DFT results

Cs2ZrF6 (cesium hexafluorozirconate) (P-3m1, #164), strontium incorporated on the cesium sublattice (Sr_Cs), in the growth that favours it most by r2SCAN with HSE06 band edges (remark: further charges may be stable) → E_form at the VBM (q = +1) -6.00 eV, E_form at the VBM (q = 0) 1.11 eV, E_form at the VBM (q = -1) 10.81 eV
Ag2GaBO4 (I-4), interstitial O, in equilibrium with the phases into which the crystal would decompose by r2SCAN with HSE06 band edges (remark: further charges may be stable) → E_form at the VBM (q = -1) 3.69 eV, E_form at the VBM (q = -2) 6.05 eV
InMg2CuS4 (I-42m, #121), copper vacancy (V_Cu), in the growth that favours it most by r2SCAN with HSE06 band edges (remark: further charges may be stable) → E_form at the VBM (q = 0) 1.21 eV, E_form at the VBM (q = -1) 1.66 eV
ordered Mg0.5Zn0.5O (Pmc21, #26), aluminum incorporated on the magnesium sublattice (Al_Mg), in the growth that favours it most by r2SCAN with HSE06 band edges (remark: further charges may be stable) → E_form at the VBM (q = +1) -3.01 eV, E_form at the VBM (q = 0) 0.77 eV
half-Heusler RuVSb (F-43m, #216), antimony vacancy (Vac_Sb), in the growth that favours it most by r2SCAN with HSE06 band edges → E_form at the VBM (q = +3) 3.15 eV, E_form at the VBM (q = +1) 3.59 eV
Te2SO7 (Pmn21, #31), antimony incorporated on the tellurium sublattice (Sb_Te), in the growth that favours it most by r2SCAN+rVV10 with HSE06 band edges (remark: further charges may be stable; The perfect crystal gains by a distortion that a defect or a carrier set off in another calculation, so it is probably unstable at 0 K, and these numbers are for the undistorted form) → E_form at the VBM (q = +1) -0.85 eV, E_form at the VBM (q = -1) 2.27 eV
SnMg4Se6 (Cc, #9), antimony incorporated on the tin sublattice (Sb_Sn), in the growth that favours it most by r2SCAN+rVV10 with HSE06 band edges (remark: further charges may be stable) → E_form at the VBM (q = +1) -0.85 eV, E_form at the VBM (q = 0) 0.97 eV, E_form at the VBM (q = -1) 2.77 eV
half-Heusler YPdBi (F-43m), O on Bi's site, in the growth that favours it most by r2SCAN with HSE06 band edges → E_form at the VBM (q = -1) 4.20 eV
ordered CuAlSe1.5S0.5 (C2, #5), silicon incorporated on the aluminum sublattice (Si_Al), in the growth that favours it most by r2SCAN with HSE06 band edges (remark: further charges may be stable) → E_form at the VBM (q = +1) -0.31 eV, E_form at the VBM (q = 0) 1.67 eV, E_form at the VBM (q = -1) 3.50 eV, E_form at the VBM (q = -2) 6.57 eV, E_form at the VBM (q = -3) 9.14 eV
Ag3K3As2 (R-3m, #166), manganese incorporated on the silver sublattice (Mn_Ag), in the growth that favours it most by r2SCAN+rVV10 with HSE06 band edges → E_form at the VBM (q = -1) 3.18 eV
MgSi2B12 (Pnma, #62), aluminum incorporated on the silicon sublattice (Al_Si), site 4c at 0.08 0.25 0.87, in the growth that favours it most by r2SCAN with HSE06 band edges → E_form at the VBM (q = +1) 2.42 eV, E_form at the VBM (q = 0) 2.15 eV, E_form at the VBM (q = -1) 3.41 eV
Bi6TeO12 (R-3), Te vacancy, in the growth that favours it most by r2SCAN+rVV10 with HSE06 band edges → E_form at the VBM (q = +1) 5.83 eV, E_form at the VBM (q = -1) 8.07 eV, E_form at the VBM (q = -6) 15.33 eV
MgAg2SiTe4 (I-42m, #121), antisite silicon on the magnesium sublattice (Si_Mg), in the growth that favours it most by r2SCAN+rVV10 with HSE06 band edges (remark: further charges may be stable) → E_form at the VBM (q = +1) 0.90 eV, E_form at the VBM (q = 0) 1.31 eV, E_form at the VBM (q = -1) 2.71 eV, E_form at the VBM (q = -2) 4.01 eV
CsSCN (cesium thiocyanate) (Pnma, #62), fluorine incorporated on the sulfur sublattice (F_S), in equilibrium with the phases into which the crystal would decompose by r2SCAN+rVV10 with HSE06 band edges → E_form at the VBM (q = +1) 1.81 eV, E_form at the VBM (q = 0) 2.72 eV, E_form at the VBM (q = -1) 4.79 eV
ordered Sn0.25Ge0.75O2 (Immm, #71), antimony incorporated on the tin sublattice (Sb_Sn), in the growth that favours it most by r2SCAN with HSE06 band edges (remark: further charges may be stable) → E_form at the VBM (q = +1) -2.90 eV
Zn2SeS (P3m1), interstitial S, in the growth that favours it most by r2SCAN with HSE06 band edges → E_form at the VBM (q = +1) 1.86 eV, E_form at the VBM (q = 0) 2.16 eV, E_form at the VBM (q = -2) 6.85 eV